When SnMoS4 (P-6m2) is calculated with rVV10, the unit cell volume is 124.4 Å³ and the number of atoms in the cell is 6.
We ran r2SCAN+rVV10 on tetragonal Cs<sub>3</sub>InBr<sub>6</sub> (P4<sub>2</sub>/m) and found that its cell volume V (20 atoms) is 729.6 Å³.